{"formula": "Mn2C", "sg": "I4/mcm", "xc": "HSE06", "remark": "doubtful: it relaxed to a cell whose proportions differ from the given one's by over 8%", "unit cell volume (12 atoms) [Å³]": 131.4}
{"formula": "CeP2Pd2", "sg": "I4/mmm, No. 139", "xc": "PBE", "unit cell volume (Z = 2) [Å³]": 171.1}
{"formula": "Np3CmO8", "sg": "P-1", "xc": "r²SCAN+U", "conventional cell volume (24 atoms) [Å³]": 321.8}
{"formula": "BaZnSbF", "sg": "P4/nmm", "xc": "r2SCAN", "volume of the unit cell (8 atoms) [Å³]": 193.6, "volume per atom [Å³]": 24.20}
{"formula": "zinc-blende AlP", "sg": "F-43m", "xc": "revTPSS", "volume of the conventional unit cell [Å³]": 164.7, "number of atoms in the cell": 8}
{"formula": "Ba2NpS6", "sg": "I-4m2, No. 119", "xc": "r2SCAN", "volume of the conventional unit cell [Å³]": 479.5, "number of atoms in the cell": 18}
{"formula": "Cd2Hg2SSe3", "sg": "P3m1, No. 156", "xc": "LDA", "volume of the conventional unit cell [Å³]": 213.2, "number of formula units Z": 1}
{"formula": "AgAu4Sn", "sg": "P-6m2, No. 187", "xc": "PET-OMat-S (machine-learned potential)", "cell volume [Å³]": 115.3, "number of atoms in the cell": 6}
{"formula": "N3TaTi2", "sg": "R32, No. 155", "xc": "rSCAN", "unit-cell volume (hexagonal axes, 18 atoms) [Å³]": 181.3, "volume per atom [Å³]": 10.07}
{"formula": "AgAl2Li", "sg": "P4/mmm, No. 123", "xc": "PET-OMat-S (machine-learned potential)", "volume of the unit cell [Å³]": 63.72, "number of atoms in the cell": 4, "volume per atom [Å³]": 15.93}
{"formula": "KIr2GaSi", "sg": "I4mm", "xc": "PBE", "cell volume [Å³]": 192.0, "number of atoms in the cell": 10}
{"formula": "AgCN", "sg": "R3m, No. 160", "xc": "r²SCAN+D3(BJ)", "volume of the unit cell (hexagonal axes, 9 atoms) [Å³]": 151.8}